{"formula": "Cu3In", "sg": "P6_3/mmc", "xc": "r2SCAN meta-GGA", "density [g/cm³]": 9.122, "mean distance to the nearest neighbour [Å]": 2.600, "lattice constant a [Å]": 5.483, "lattice constant c [Å]": 4.272, "mean distance from In to its 12 nearest neighbours [Å]": 2.733}
{"formula": "Sr2Ca3Zn2", "sg": "C2/m", "xc": "r2SCAN meta-GGA", "nearest neighbours (Ca–Zn) [Å]": 3.16, "nearest neighbours (Sr–Zn) [Å]": 3.32}
{"formula": "hexagonal Co3N", "case": "-2.25% biaxial strain in the (11-20) plane, other dimensions held", "xc": "HISS", "remark": "doubtful: the cell isn't fully relaxed", "net magnetic moment [μB per atom]": 1.50}
{"formula": "B-Ta2O5", "case": "aluminum dopant on a tantalum site", "xc": "HSE06 hybrid DFT", "remark": "further charges may be stable", "zero phonon line (electron capture at charge -1) [eV]": 3.44, "relaxation energy (electron capture at charge -1) [eV]": 1.75, "mean phonon energy (electron capture at charge -1) [meV]": 55, "lower bound on the Huang Rhys factor (electron capture at charge -1)": 32.1, "classical barrier to nonradiative capture (electron capture at charge -1) [eV]": 0.41, "emission peak if radiative (electron capture at charge -1) [eV]": 1.69}
{"formula": "ZrMo2O8", "sg": "C2/m", "case": "Al on Zr's site, in the growth that favours it most", "xc": "r²SCAN+rVV10 with HSE06 band edges", "remark": "further charges may be stable", "formation energy with Fermi level in mid gap [eV]": 1.01}
{"formula": "I41md NbAs(103) on P63/mmc Mg3BN3(10-10)", "xc": "r²SCAN+rVV10 with HSE06 band edges", "remark": "this method failed a lab check: a barrier's change between two metals on one substrate", "electron barrier [eV]": 1.26, "hole barrier [eV]": 1.31}
{"formula": "MgPaPuO6", "sg": "P-31c", "xc": "r²SCAN+U", "magnetisation [T]": 0.29}
{"formula": "Tb5O4(SeO3)2Cl3", "sg": "C2/m", "xc": "r2SCAN meta-GGA", "elastic constant (C11) [GPa]": 147, "elastic constant (C12) [GPa]": 72.6, "elastic constant (C13) [GPa]": 31.1, "elastic constant (C22) [GPa]": 173, "elastic constant (C23) [GPa]": 25.5, "elastic constant (C33) [GPa]": 102}
{"formula": "V5NiRu6", "sg": "Immm", "xc": "r2SCAN meta-GGA", "states at the Fermi level [per eV per atom]": 0.81}
{"formula": "Sc6Pd7Al16", "sg": "Fm-3m", "xc": "r2SCAN meta-GGA", "mean Bader charge (Sc) [e]": 1.35, "mean Bader charge (Pd) [e]": -3.54, "mean Bader charge (Al) [e]": 1.05}
{"formula": "Mg2ZnIn", "sg": "I4/mmm", "xc": "r2SCAN meta-GGA", "quadrupole coupling size (Zn) [MHz]": 2.02, "highest NQR line (Zn) [MHz]": 0.606, "field gradient Vzz (In) [×10²¹ V/m²]": -3.47, "field gradient's asymmetry (In)": 0.00, "quadrupole coupling size (In) [MHz]": 64.8, "highest NQR line (In) [MHz]": 10.8}
{"formula": "CaNiO3", "sg": "P6_3/mmc", "xc": "r²SCAN+U shifted to the HSE06 gap", "onset of direct absorption at 1 per μm [eV]": 3.30, "calculated onset above band gap [eV]": 0.45, "onset of direct absorption at 10 per μm [eV]": 3.52, "direct absorption at 589 nm [per μm]": 0.00, "efficiency of an ideal solar cell 0.5 μm thick by direct absorption [%]": 1.9}